Li$_2$AgBi (space group F-43m, #216); PET-OMat-S (machine-learned potential); unit cell volume 321.1 Å³; number of atoms in the cell 16; volume per atom 20.07 Å³
Tl$_6$SI$_2$Cl$_2$ (space group C2/m, #12); r2SCAN+rVV10; unit cell volume (22 atoms) 735.2 Å³; volume per atom 33.42 Å³
HfSn$_2$S$_6$ (space group P-31m, #162); r2SCAN+D3(BJ); unit cell volume (9 atoms) 207.3 Å³; volume per atom 23.03 Å³
Nb$_{22}$Se$_5$S$_6$ (space group C2/m, #12); r2SCAN; unit cell volume 1198 Å³; number of atoms in the cell 66
RhCo (space group R-3m, #166); PBE; unit cell volume (hexagonal axes, Z = 3) 76.16 Å³; volume per atom 12.69 Å³
KSrBiI$_6$ (space group P312, #149); MACE-MPA-0 (machine-learned potential); unit cell volume 460.6 Å³; number of atoms in the cell 9
Rb2SnBr2Cl4 (space group I4/mmm); rev-vdW-DF2; unit cell volume (18 atoms) 550.2 Å³
FePd (space group I41/amd); r2SCAN; unit cell volume 110.2 Å³; number of formula units Z 4
Zr$_4$CN (space group I4$_1$md, #109); r2SCAN; unit cell volume (24 atoms) 399.8 Å³
chalcopyrite CuAlSe$_2$ (space group I-42d, #122); r2SCAN; unit cell volume (16 atoms) 345.9 Å³
GeSe2 (space group P21/c); r2SCAN+D3(BJ); unit cell volume (12 atoms) 331.2 Å³
LuAgF$_4$ (space group Cm, #8); HSE06; unit cell volume 460.1 Å³; number of formula units Z 6
Mg$_2$MnRh$_5$B$_2$ (space group P4/mbm, #127); r2SCAN; unit cell volume 256.8 Å³; number of formula units Z 2
Sm4MgRh (space group F-43m); r2SCAN; unit cell volume 2715 Å³; number of formula units Z 16
Na2Mn2As2O (space group I4/mmm); r2SCAN; unit cell volume (14 atoms) 246.3 Å³
MgCu$_2$In (space group P6$_3$/mmc, #194); r2SCAN+D3(BJ)-ATM; unit cell volume (8 atoms) 129.8 Å³
InBO$_3$ (space group P6$_3$22, #182); r2SCAN; unit cell volume 106.4 Å³; number of formula units Z 2; volume per atom 10.64 Å³
SrLaBiS (space group R3m, #160); r2SCAN+SOC; unit cell volume (hexagonal axes, Z = 3) 389.8 Å³; volume per atom 32.49 Å³
MnNi2P (space group P4/mmm); PBEsol (remark: doubtful: it relaxed to a cell whose proportions differ from the given one's by over 8%); unit cell volume 42.59 Å³; number of atoms in the cell 4
BaInSn (space group Pnma); r2SCAN; unit cell volume (12 atoms) 420.8 Å³; volume per atom 35.07 Å³
RbMnS$_2$ (space group C2/c, #15); r2SCAN; unit cell volume 457.4 Å³; number of atoms in the cell 16; volume per atom 28.59 Å³
InGeS3 (space group R-3); r2SCAN+rVV10; unit cell volume (hexagonal axes) 668.4 Å³; number of atoms in the cell 30; volume per atom 22.28 Å³
CaCdC2O6 (space group R-3); MACE-MPA-0 (machine-learned potential); unit cell volume (hexagonal axes, Z = 3) 370.8 Å³
RbCoMnF$_6$ (space group C2/m, #12); PBE+U; unit cell volume (36 atoms) 580.0 Å³
Pb$_5$I$_2$F$_8$ (space group R3m, #160); r2SCAN+rVV10; unit cell volume (hexagonal axes, 45 atoms) 894.2 Å³
Os$_2$Sn$_3$ (space group P-4c2, #116); HSE06; unit cell volume 381.6 Å³; number of formula units Z 4; volume per atom 19.08 Å³
Mg2ZrGeO6 (space group R3); rigid-ion Morse (force field); unit cell volume (hexagonal axes, 30 atoms) 319.2 Å³; volume per atom 10.64 Å³
VMoAs$_2$ (space group P-6m2, #187); PBE; unit cell volume 127.5 Å³; number of atoms in the cell 8
OsAsP (space group P2/m, #10); HSE06; unit cell volume 93.97 Å³; number of atoms in the cell 6; volume per atom 15.66 Å³
HgZnSeTe (space group P3m1, #156); BLYP; unit cell volume 374.4 Å³; number of formula units Z 3
Zn$_2$GeO$_4$ (space group I-42d, #122); rigid-ion Morse (force field); unit cell volume (Z = 4) 337.3 Å³
Cu$_2$CdPbS$_2$Se$_2$ (space group Fmm2, #42); PBEsol; unit cell volume (Z = 4) 739.0 Å³